Calculated properties

Q: What does HSE06 give for tetragonal La2AcMnPO3Se (space group P4/nmm, tetragonal)?
A: The site magnetic moment (max.) is 4.09 μ_B and the saturation magnetic polarisation Js is 0.00 T.

Q: What does r2SCAN give for Nb2BAs (space group P63/mmc)?
A: The average net Bader charge per Nb atom is 1.35 e, the average net Bader charge per B atom is -1.60 e and the average net Bader charge per As atom is -1.09 e.

Task: estimate the r2SCAN+D4+SOC result for K3InP2 (space group Ibam).
Answer: calculated lowest direct band-gap energy E_dir 1.282 eV

Q: What does r2SCAN give for trigonal Sr3Al3TaSi2O14 (space group P321, trigonal)?
A: The formation energy from the elements is -3.3 eV per atom.